First-principles data

Calculations on the rhombohedral Ga2Fe3 (11-20) surface in R-3m (8.1-Å-thick slab) with r2SCAN meta-GGA yield a net magnetization of 1.53 μB/atom.
Calculations on tetragonal Ga2Ca5Sb in I4/mcm with r2SCAN meta-GGA yield a net magnetization of 0.24 μB/atom.
With r2SCAN meta-GGA, we obtain for tetragonal PtCoLaSi2 in P4/nmm (ferromagnetic (100) planes stacked antiferromagnetically) a net magnetization of 0.00 μB/atom.
Calculations on rhombohedral Al6Zn8Cu3Y2 in R-3m with DFT (PBEsol) yield a net magnetization of 0.00 μB/atom.
Calculations on monoclinic UKRb2Cl8 in P2/m with r2SCAN+U yield a net magnetization of 0.08 μB/atom.
With r2SCAN meta-GGA, we obtain for rhombohedral AlCo2Fe2 in R-3m a net magnetization of 1.70 μB/atom.
Calculations on hexagonal PtLa6As2 in P-62m with r2SCAN+rVV10 yield a net magnetization of 0.06 μB/atom.
With r2SCAN meta-GGA, we obtain for Ca2NiAl4Sn2 in I4/mmm a net magnetization of 0.00 μB/atom.